Computed values

DFT-PBEsol gives Ta$_{6}$VSiC$_{4}$ (P-6m2, hexagonal) a volume of the unit cell (Z = 1) of 154.1 Å³.
DFT-r2SCAN predicts that Sc$_{2}$CoB$_{6}$ (Pbam, orthorhombic) has a volume of the unit cell of 326.9 Å³, a number of atoms in the cell of 36 and a volume per atom of 9.080 Å³.
DFT-PBEsol gives Ni3Ag2CuSn2 (Pm) a volume of the unit cell of 115.8 Å³, a number of atoms in the cell of 8 and a volume per atom of 14.47 Å³.
DFT-r2SCAN gives CaPd3Tl2 (P6mm) a volume of the unit cell of 128.6 Å³, a number of atoms in the cell of 6 and a volume per atom of 21.44 Å³.
DFT-r2SCAN predicts that V$_{2}$WAu$_{2}$C$_{2}$ (P6$_{3}$/mmc, hexagonal) has a volume of the unit cell of 178.2 Å³ and a number of formula units Z of 2.
PET-OMAD-S (machine-learned potential) gives YSc2AlN4 (Pmmm) a volume of the unit cell (Z = 1) of 90.34 Å³ and a volume per atom of 11.29 Å³.
r2SCAN+rVV10 gives CaAl$_{2}$Sb$_{2}$ (R-3m, rhombohedral) a volume of the unit cell (hexagonal axes) of 422.6 Å³ and a number of atoms in the cell of 15.
HSE06+D3 predicts that ZrS2 (R-3m) has a volume of the unit cell (hexagonal axes, 9 atoms) of 213.8 Å³.
DFT-HSE06 gives NbCrN (P4/nmm, tetragonal) a volume of the unit cell of 65.25 Å³, a number of atoms in the cell of 6 and a volume per atom of 10.87 Å³.
MACE-MPA-0 (machine-learned potential) predicts that PdNi$_{2}$Ga (P4/mmm, tetragonal) has a volume of the unit cell of 50.97 Å³ and a number of atoms in the cell of 4.
vdW-DF3-opt2 gives Bi2O2Se (Immm) a volume of the unit cell of 227.4 Å³ and a number of formula units Z of 2.
DFT-r2SCAN predicts that K$_{3}$RbZnP$_{2}$ (R3m, rhombohedral) has a volume of the unit cell (hexagonal axes, Z = 3) of 741.8 Å³.
WC gives CsK$_{2}$I$_{3}$ (P-3m1, trigonal) a volume of the unit cell (6 atoms) of 284.3 Å³.
DFT-PBEsol predicts that Zr2CoNi (Amm2) has a volume of the unit cell (8 atoms) of 127.0 Å³.
DFT-HSE06 predicts that Sc$_{4}$PbAsTe$_{2}$ (P2/m, monoclinic) has a volume of the unit cell (8 atoms) of 194.8 Å³.
DFT-PBE predicts that InBAlN$_{3}$ (Cm, monoclinic) has a volume of the unit cell (24 atoms) of 262.2 Å³.